Computed values

Ge5Si11 (P1), Sb substitutional on Ge (Sb_Ge), site 1a at 0.49 0.43 0.69
functional: DFT-HSE06
remark: further charges may be stable
transition level above valence band (+1/0): 1.05 eV
transition level below conduction band (+1/0): 0.02 eV

Cd2Si2As3P (C2), holes
functional: r2SCAN with spin–orbit coupling
Seebeck coefficient at 300 K (doping 1e+18 per cm³): 367 μV/K
Seebeck coefficient at 300 K (doping 1e+19 per cm³): 196 μV/K
Seebeck coefficient at 300 K (doping 1e+20 per cm³): 107 μV/K
Seebeck coefficient at 300 K (doping 1e+21 per cm³): 67 μV/K

Ag2ZnSiS4 (Pmn21), (110) surface, 10.0 Å film
functional: DFT-PBEsol
surface ionization energy: 5.60 eV

LaSnTi (P4/nmm)
functional: DFT-r2SCAN
states at the Fermi level per eV per atom of its element (La 5d): 0.55
states at the Fermi level per eV per atom of its element (La 4f): 0.040
states at the Fermi level per eV per atom of its element (Ti 3d): 0.94
states at the Fermi level per eV per atom of its element (Sn 5s): 0.010
states at the Fermi level per eV per atom of its element (Sn 5p): 0.14